DFT results

We ran r²SCAN+U on V13BaO18 (P1, triclinic) and found that its magnetic moment is 0.09 μB per atom.
We ran HSE06+D3 on WBaN3 (P21/c, monoclinic) and found that its magnetic moment is 0.00 μB per atom.
We ran r2SCAN on Rh4GeSb3 (Pm, monoclinic) and found that its magnetic moment is 0.00 μB per atom.
When AgPd(BF4)2 (C2/m) is calculated with r2SCAN, the magnetic moment is 0.08 μB per atom.
When Sc5NS4 (Immm, orthorhombic) is calculated with r²SCAN+rVV10, the magnetic moment is 0.00 μB per atom.
When Ga3Hf5 (P63/mcm, hexagonal) is calculated with r2SCAN, the magnetic moment is 0.10 μB per atom.
We ran r²SCAN+rVV10 on Y5SiTe4 (C2/m, monoclinic) and found that its magnetic moment is 0.00 μB per atom.
When Zn4Ni15Fe (P4/mmm, tetragonal) is calculated with r2SCAN, the magnetic moment is 0.54 μB per atom.